Computed values

When Al on Zr's site next to Si on Zr's site in monoclinic ZrO2 in P21/c is calculated with HSE06 hybrid DFT (remark: the host may rearrange around Al_Zr–Si_Zr(+1)), the (+/0) defect level above the top of the valence band is 0.65 eV and the (+/0) defect level below the bottom of the conduction band is 4.56 eV. When S on the Zn site in wurtzite zinc(II) sulfide in P63mc, #186 is calculated with DD-RSH-CAM, the (3+/2+) defect level above the top of the valence band is 0.00 eV, the (3+/2+) defect level below the bottom of the conduction band is 4.15 eV, the (2+/+) defect level above the top of the valence band is 0.63 eV, the (2+/+) defect level below the bottom of the conduction band is 3.53 eV, the (+/0) defect level above the top of the valence band is 0.92 eV and the (+/0) defect level below the bottom of the conduction band is 3.23 eV. We ran r2SCAN with HSE06 band edges on interstitial H in Ag2Ti4O9 in C2/m, #12 and found that its (+/0) defect level above the top of the valence band is 2.54 eV and its (+/0) defect level below the bottom of the conduction band is 0.63 eV. When Re substituting for Mo in ordered W0.5Mo0.5S2 in Amm2, #38 is calculated with DD-RSH-CAM, the (+/0) defect level above the top of the valence band is 1.12 eV and the (+/0) defect level below the bottom of the conduction band is 0.46 eV. When Nb on Ti's site in Cs3LiTi7O16 in P1 (site 1a at 0.28 0.4 0.37) is calculated with r2SCAN with HSE06 band edges, the (+/0) defect level above the top of the valence band is 3.80 eV and the (+/0) defect level below the bottom of the conduction band is 0.76 eV. We ran r2SCAN meta-GGA on As on Ga's site next to O on As's site in zinc-blende GaAs in F-43m (remark: at or just beyond a band edge in HSE06) and found that its (-/3-) defect level above the top of the valence band is 1.11 eV. When C on O's site in moganite (SiO2) in C2/c (site 8f at 0.21 0.43 0.69) is calculated with HSE06 hybrid DFT (remark: further charges may be stable), the (4+/2+) defect level above the top of the valence band is 1.11 eV, the (4+/2+) defect level below the bottom of the conduction band is 6.67 eV, the (2+/0) defect level below the bottom of the conduction band is 6.22 eV, the (0/-) defect level above the top of the valence band is 5.02 eV and the (0/-) defect level below the bottom of the conduction band is 2.75 eV. We ran r2SCAN+rVV10 with HSE06 band edges on interstitial Al in pyrophyllite dehydroxylate (Al2Si4O11) and found that its (3+/2+) defect level above the top of the valence band is 1.59 eV, its (3+/2+) defect level below the bottom of the conduction band is 4.52 eV, its (2+/+) defect level above the top of the valence band is 1.93 eV, its (2+/+) defect level below the bottom of the conduction band is 4.19 eV, its (+/0) defect level above the top of the valence band is 4.99 eV and its (+/0) defect level below the bottom of the conduction band is 1.13 eV. When interstitial F adjacent to Y substituting for Ca in CaF2 (calcium difluoride) in Fm-3m, #225 is calculated with PBE0, the (+/0) defect level above the top of the valence band is 1.77 eV. We ran HSE06 hybrid DFT on Ga substituting for Ti in melt-quenched amorphous SrTiO3 (averaged over sites) (remark: this method failed its lab check; a learned potential made the glass) and found that its (0/-) defect level above the top of the valence band is 1.20 eV and its (0/-) defect level below the bottom of the conduction band is 3.61 eV. When In substituting for Ge in Al6Ge5 in R-3c, #167 (direct coordinates 0 0 0.14, Wyckoff symbol 12c) is calculated with r2SCAN with HSE06 band edges, the (0/-) defect level above the top of the valence band is 0.00 eV and the (0/-) defect level below the bottom of the conduction band is 0.82 eV. We ran r2SCAN+rVV10 with HSE06 band edges on Cr substituting for Sn in MgGa2SnAs4 in I-42m, #121 (remark: further charges may be stable) and found that its (0/-) defect level above the top of the valence band is 0.52 eV and its (0/-) defect level below the bottom of the conduction band is 0.64 eV. We ran r2SCAN with HSE06 band edges on interstitial O in Ca5Ga6O14 in Cmc21, #36 and found that its (2+/+) defect level above the top of the valence band is 0.57 eV, its (2+/+) defect level below the bottom of the conduction band is 4.34 eV, its (+/0) defect level above the top of the valence band is 1.36 eV, its (+/0) defect level below the bottom of the conduction band is 3.55 eV, its (0/-) defect level above the top of the valence band is 2.44 eV and its (0/-) defect level below the bottom of the conduction band is 2.47 eV. When N on O's site in K2Si2O5 in Cc (site 4a at 0.18 0.17 0.32) is calculated with HSE06 hybrid DFT, the (0/-) defect level above the top of the valence band is 2.34 eV and the (0/-) defect level below the bottom of the conduction band is 3.83 eV. When Li substituting for Be in chalcopyrite beryllium silicon nitride is calculated with r2SCAN with HSE06 band edges (remark: further charges may be stable), the (0/-) defect level above the top of the valence band is 1.35 eV and the (0/-) defect level below the bottom of the conduction band is 3.52 eV. When F substituting for Se in Al2GeSe in I-42d, #122 is calculated with HSE06 hybrid DFT, the (+/-) defect level above the top of the valence band is 1.08 eV and the (+/-) defect level below the bottom of the conduction band is 0.74 eV. When a Ge vacancy adjacent to Hf substituting for Ge in quartz-type germanium oxide is calculated with HSE06 hybrid DFT (remark: Hf_Ge–v_Ge(-2) can rearrange into a lower defect; Hf_Ge–v_Ge(-4) may not be converged), the (2-/4-) defect level above the top of the valence band is 4.64 eV and the (2-/4-) defect level below the bottom of the conduction band is 0.83 eV. We ran HSE06 hybrid DFT on Nb substituting for Hf in 1T-hafnium disulphide and found that its (+/0) defect level above the top of the valence band is 0.96 eV, its (+/0) defect level below the bottom of the conduction band is 0.92 eV, its (0/-) defect level above the top of the valence band is 1.44 eV and its (0/-) defect level below the bottom of the conduction band is 0.44 eV. When As on the In site in CuPt-ordered InAs0.5P0.5 (3a site at (0, 0, 0)) is calculated with r2SCAN+rVV10 with HSE06 band edges (remark: further charges may be stable), the (2+/+) defect level above the top of the valence band is 0.45 eV, the (2+/+) defect level below the bottom of the conduction band is 0.38 eV, the (+/0) defect level above the top of the valence band is 0.77 eV and the (+/0) defect level below the bottom of the conduction band is 0.06 eV. We ran HSE06 hybrid DFT on Li substituting for Ca in ordered Ba0.5Ca0.5O in Pnma, #62 (remark: further charges may be stable) and found that its (+/0) defect level above the top of the valence band is 0.43 eV, its (+/0) defect level below the bottom of the conduction band is 3.84 eV, its (0/-) defect level above the top of the valence band is 0.58 eV and its (0/-) defect level below the bottom of the conduction band is 3.69 eV. We ran HSE06 hybrid DFT on Mn on Si's site in amorphous Si2N2O (mean over sites) (remark: this method failed its lab check in oxides; a learned potential made the glass) and found that its (+/0) defect level above the top of the valence band is 0.46 eV, its (+/0) defect level below the bottom of the conduction band is 4.22 eV, its (0/-) defect level above the top of the valence band is 1.52 eV, its (0/-) defect level below the bottom of the conduction band is 3.16 eV, its (-/2-) defect level above the top of the valence band is 3.25 eV and its (-/2-) defect level below the bottom of the conduction band is 1.43 eV. We ran r2SCAN with HSE06 band edges on Se on Si's site in Mg2SiSe4 in Pnma and found that its (2+/+) defect level above the top of the valence band is 0.14 eV, its (2+/+) defect level below the bottom of the conduction band is 2.93 eV, its (+/0) defect level above the top of the valence band is 0.67 eV, its (+/0) defect level below the bottom of the conduction band is 2.40 eV, its (0/-) defect level above the top of the valence band is 1.69 eV and its (0/-) defect level below the bottom of the conduction band is 1.37 eV. We ran HSE06 hybrid DFT on La substituting for Hf adjacent to Al substituting for Hf in ordered Hf0.5Zr0.5O2 in Pc, #7 (ordered alloy phase) (remark: the host may rearrange around Al_Hf–La_Hf(+1); the host may rearrange around Al_Hf–La_Hf(0)) and found that its (+/0) defect level above the top of the valence band is 0.46 eV and its (+/0) defect level below the bottom of the conduction band is 5.13 eV. We ran r2SCAN with HSE06 band edges on Be substituting for B in Na3BP2 in P21/c, #14 (remark: further charges may be stable) and found that its (0/-) defect level above the top of the valence band is 0.73 eV and its (0/-) defect level below the bottom of the conduction band is 1.88 eV. We ran DD-RSH-CAM on Nb substituting for Al in alpha-aluminium oxide in R-3c, #167 and found that its (2+/+) defect level above the top of the valence band is 4.38 eV, its (2+/+) defect level below the bottom of the conduction band is 5.67 eV, its (+/0) defect level above the top of the valence band is 5.67 eV, its (+/0) defect level below the bottom of the conduction band is 4.38 eV, its (0/-) defect level above the top of the valence band is 8.03 eV and its (0/-) defect level below the bottom of the conduction band is 2.02 eV. We ran DD-RSH-CAM on F on Se's site in MoSeS in P-6m2 (remark: further charges may be stable) and found that its (+/0) defect level above the top of the valence band is 0.84 eV and its (+/0) defect level below the bottom of the conduction band is 0.18 eV. We ran r2SCAN with HSE06 band edges on Ni substituting for vanadium in AlVO4 (aluminum orthovanadate) in C2/m, #12 (remark: further charges may be stable) and found that its (0/-) defect level above the top of the valence band is 1.95 eV, its (0/-) defect level below the bottom of the conduction band is 1.92 eV, its (-/2-) defect level above the top of the valence band is 2.21 eV and its (-/2-) defect level below the bottom of the conduction band is 1.66 eV. We ran HSE06 hybrid DFT on interstitial Y in Y3InO6 in R-3 (remark: further charges may be stable) and found that its (3+/+) defect level above the top of the valence band is 2.99 eV and its (3+/+) defect level below the bottom of the conduction band is 2.21 eV. When a Se vacancy in CuInZrSe3 in Cmcm, #63 (site (0, 0.37, 0.05), multiplicity 8, Wyckoff letter f) is calculated with DD-RSH-CAM (remark: further charges may be stable), the (2+/0) defect level above the top of the valence band is 0.56 eV and the (2+/0) defect level below the bottom of the conduction band is 0.15 eV. When Si substituting for Ga in beta-digallium triselenide in Cc, #9 (4a site at (0, 0.09, 0)) is calculated with HSE06 hybrid DFT, the (+/-) defect level above the top of the valence band is 1.87 eV and the (+/-) defect level below the bottom of the conduction band is 0.24 eV. When an O vacancy in CaSc2O4 (calcium scandium oxide) in Fd-3m, #227 is calculated with DD-RSH-CAM (remark: further charges may be stable), the (2+/+) defect level above the top of the valence band is 3.88 eV, the (2+/+) defect level below the bottom of the conduction band is 3.51 eV, the (+/0) defect level above the top of the valence band is 5.16 eV and the (+/0) defect level below the bottom of the conduction band is 2.23 eV. When F substituting for Se in ordered Mg0.4Cd0.6Se in I-4m2, #119 (4f position, fractional coordinates 0, 0.5, 0.65) is calculated with r2SCAN+rVV10 with HSE06 band edges (remark: further charges may be stable), the (+/-) defect level above the top of the valence band is 1.85 eV and the (+/-) defect level below the bottom of the conduction band is 0.40 eV.